Calculated properties

We ran r2SCAN+U on ZnNiVO4 [Imma] and found that its mean Zn Bader volume is 10.6 Å^3, its mean Ni Bader volume is 8.6 Å^3, its mean V Bader volume is 6.8 Å^3 and its mean O Bader volume is 11.7 Å^3. We ran r2SCAN with hybrid band edges on the GaN–a-Nd0.8Sc0.2O1.5 interface (remark: a learned potential made the glass; this method failed a lab check: barrier for electrons; 4f levels left out) and found that its CBO (Nd0.8Sc0.2O1.5 relative to GaN) is 1.85 eV. We ran MS1 on the Mg2La3In (110) surface [P4/mmm] (11.0 Å film) and found that its average DOS within approximately ±0.2 eV of the Fermi level is 1.057 states/eV per atom. We ran r2SCAN shifted to the HSE06 gap on Rb2PbHf3O8 [R3m] and found that its direct absorption onset at α = 1 μm⁻¹ is 4.97 eV, its computed absorption onset energy minus bandgap is 0.05 eV, its direct absorption onset at α = 10 μm⁻¹ is 5.17 eV, its direct contribution to the absorption coefficient at 589 nm is 0.00 per μm and its ideal solar conversion efficiency of a 0.5 micron thick PV cell without phonon-assisted absorption is 0.0 %.